BaPdAgSn2 in I-4m2, #119
functional: DFT (r2SCAN)
formation energy: -0.56 eV/atom

Zn2SiO5 in Imm2
functional: r2SCAN shifted to the HSE06 gap
refractive index at 589 nm (along a): 1.68
refractive index at 589 nm (along b): 1.61
refractive index at 589 nm (along c): 1.62

CsCuScBr6 in P1, #1
functional: r2SCAN+rVV10
hole mass (at 13° from c): 2.9 m_e
hole mass (at 6° from [1−10]): 3.5 m_e
hole mass (at 20° from [111]): 6.8 m_e

β-Al1.25Ga0.75O3/β-Al1.5Ga0.5O3 on β-Al1.25Ga0.75O3(−201)
functional: a dielectric-dependent hybrid+SOC
remark: this method failed a lab check: barrier for holes
hole barrier from the first layer into the second: 0.097 eV

monoclinic silver dimolybdate
functional: DFT (r2SCAN)
elastic constant (C46): 2.9 GPa

RuGa3 in P42/mnm, (111) surface, ending in Ga over 2 Ga, from the bulk band edges
functional: hybrid DFT (HSE06)
surface electron affinity: 3.94 eV

RuGe in Pm-3m, #221
functional: DFT (PBEsol)
bulk modulus: 239 GPa

Rb2AgYCl6 in P21/c, #14
functional: r2SCAN+rVV10
energy above hull: 10 meV/atom
cohesive energy: 3.89 eV/atom
density: 3.37 g/cm³

BaY2Zn3 in P4/mmm, #123
functional: DFT (r2SCAN)
bulk modulus: 46 GPa

neodymium iridate pyrochlore
functional: DFT (r2SCAN)
mean sound speed: 3.14 km/s
Debye temperature: 401 K
minimum lattice thermal conductivity: 1.2 W/(m K)

VCr3B2 in Fmm2, #42, +0.8% axial strain in the [001] direction
functional: vdW-DF3-opt2
density of states within about 0.2 eV of the Fermi level: 0.824 states/eV per atom
energy relative to the unstrained cell: 0.805 meV/atom
uniaxial stress, positive in tension: 3.402 GPa

MgVO3 in Cmcm
functional: r2SCAN, Reuss's bound at 300 K
Reuss bulk modulus at 300 K by r2SCAN: 116.8 GPa

glassy In–Ge–Te–Se (11 at.% In, 44 at.% Ge, 18 at.% Te and 27 at.% Se)
functional: r2SCAN+rVV10
remark: a learned potential made the glass; this method failed its lab check; its conductivities tend to be low
Allen-Feldman thermal conductivity (100 K): 0.175 W/(m K)
Allen-Feldman thermal conductivity (150 K): 0.186 W/(m K)
Allen-Feldman thermal conductivity (200 K): 0.191 W/(m K)
Allen-Feldman thermal conductivity (250 K): 0.193 W/(m K)
Allen-Feldman thermal conductivity (400 K): 0.196 W/(m K)
Allen-Feldman thermal conductivity (500 K): 0.196 W/(m K)

germanium(110)/Nb3Ir interface
functional: r2SCAN with HSE06 band edges
remark: this method failed its lab check
electron barrier: 0.58 eV
hole barrier: 0.07 eV

Li2LuO6I in R-3, #148, pressure: 8 GPa
functional: hybrid DFT (HSE06)
calculated smallest direct gap: 5.473 eV

KAm2Cl6 in P-31m
functional: hybrid DFT (HSE06)
calculated gap of one spin: 6.94 eV